Simulation summary

| Crystal | Symmetry | Method | Result |
|---|---|---|---|
| FrNdZnPo3 | Cmcm, No. 63 | r2SCAN+rVV10 | volume of the conventional unit cell (Z = 4) 958.6 Å³ |
| K3AgTe4 | Immm, No. 71 | r2SCAN+rVV10 | volume of the unit cell 616.3 Å³; number of atoms in the cell 16 |
| tetragonal barium dioxide | I4/mmm, No. 139 | DFT-PBE | unit cell volume 103.3 Å³; number of atoms in the cell 6 |
| Cd2MnCl6 | P-31m, No. 162 | rVV10 | unit cell volume 219.3 Å³; number of atoms in the cell 9; volume per atom 24.37 Å³ |
| C15 LaRh2 | - | PET-MAD-S 1.6 (machine-learned potential) | unit cell volume 450.7 Å³; number of atoms in the cell 24 |
| CaCe2ThN4 | Cmmm | DFT (r2SCAN) | volume of the conventional unit cell (16 atoms) 268.2 Å³; volume per atom 16.76 Å³ |
| Zn2NCl | R3m | PBE+D3(BJ) | conventional cell volume (hexagonal axes, Z = 3) 199.1 Å³; volume per atom 16.59 Å³ |
| Li4AgF5 | R-3m, No. 166 | DFT-PBE | unit-cell volume (hexagonal axes, Z = 3) 287.9 Å³ |
| IrCu2Al | P2/m, No. 10 | PET-OMAD-S (machine-learned potential) | cell volume 50.74 Å³; number of atoms in the cell 4 |
| CuAlAsI | R3m, No. 160 | PBE+D3(BJ) | cell volume (hexagonal axes, 12 atoms) 269.5 Å³; volume per atom 22.46 Å³ |
| rock-salt CaSe | Fm-3m | r2SCAN+rVV10, at 300 K with vibrations | conventional cell volume 209.1 Å³; number of formula units Z 4 |
| Zr8AlIn | P4/m, No. 83 | DFT (LDA) | conventional cell volume (10 atoms) 208.1 Å³; volume per atom 20.81 Å³ |
| Mg2PbSnSe4 | Pmm2 | DFT-PBEsol | volume of the conventional unit cell 193.1 Å³; number of formula units Z 1 |
| lunar caustic (AgNO3) | R3c, No. 161 | DFT-PBE | unit cell volume (hexagonal axes, Z = 6) 408.4 Å³ |
| Sc3NiGe3 | Pnma, No. 62 | DFT-PBE | unit cell volume 497.3 Å³; number of atoms in the cell 28 |
| Zr2PtNi | P2_1/m, No. 11 | MACE-MPA-0 (machine-learned potential) | unit cell volume 145.7 Å³; number of atoms in the cell 8 |